Computed values

| Compound | Symmetry | Functional | Result |
|---|---|---|---|
| SiC | P3m1, trigonal | PBEsol | unit cell volume 65.01 Å³; number of formula units Z 3 |
| C13H14O3S | P-1, triclinic | r2SCAN+rVV10 | cell volume 578.5 Å³; number of formula units Z 2 |
| TiIrZnAl | F-43m, cubic | PBEsol | volume of the unit cell (Z = 4) 226.3 Å³ |
| L10 MnGa | P4/mmm | r2SCAN+rVV10 | cell volume V 27.84 Å³; number of atoms in the cell 2 |